compound	symmetry	case	method	remark	result
Ga3AlPAs3	R3m	-	PET-OMAD-S (machine-learned potential)	-	lowest Γ-point phonon frequency excluding acoustic modes (imaginary reported as negative) 45.15 1/cm
Sr6Al7O16F	I-42d	N on O's site, site 16e at 0.04 0.2 0.73, in the growth that favours it most	r²SCAN with HSE06 band edges	-	defect formation energy E^f for a mid-gap Fermi level 2.21 eV
NaMnMoF6	No. 163	-	r²SCAN+U	-	electric field gradient Vzz at F 6.41 ×10²¹ V/m²; asymmetry parameter η of the F EFG tensor 0.99
EuIr2P2	No. 154	temp. 300 K	r²SCAN	-	upper cut-off frequency enclosing 50% of the integrated spectral thermal conductivity κ(ω) 47 1/cm; upper cut-off frequency enclosing 90% of the integrated spectral thermal conductivity κ(ω) 99 1/cm
In2Ge2S7	No. 12	-	HISS	doubtful: it relaxed to a cell whose proportions differ from the given one's by over 8%	calculated minimum direct band gap 1.714 eV; hole eff. mass (directional harmonic avg.) 0.384 mₑ
Sc4PtCu3	No. 166	-	r²SCAN	-	bulk modulus B 108 GPa
YAgS2	No. 156	-	r²SCAN shifted to the HSE06 gap	-	ordinary index no at 589 nm (E ⊥ c) 2.60; refractive index along the c axis at 589 nm 2.62
CuHgF4	I4/mcm	-	r²SCAN shifted to the HSE06 gap	-	direct-transition absorption onset at α = 1 × 10⁴ cm⁻¹ 4.40 eV; calculated absorption threshold measured from the band-gap energy 0.61 eV; direct-transition absorption onset at α = 10 × 10⁴ cm⁻¹ 4.56 eV; α at 589 nm (direct transitions only) 0.00 per μm; ideal solar cell efficiency for a 0.5 μm thick absorber with direct absorption only 0.0 %
NiMo2O7	No. 18	-	r²SCAN+U	-	magnetization M 0.00 μ_B/atom
TiRuAl2	No. 216	-	LDA	-	effective mass of electrons 0.41 mₑ
Mg2MnWO6	No. 14	AFM stacking of FM (001) layers	HSE	doubtful: it includes the strain energy of another functional's geometry	E − EFM (FM-initialized reference) -3.71 meV per Mn atom
BeZnSi2As4	No. 82	-	r²SCAN shifted to the HSE06 gap	-	calculated absorption threshold measured from the band-gap energy 0.78 eV; direct-transition absorption onset at α = 10 × 10⁴ cm⁻¹ 2.91 eV; α at 589 nm (direct transitions only) 0.22 per μm; ideal solar cell efficiency for a 0.5 μm thick absorber with direct absorption only 11.2 %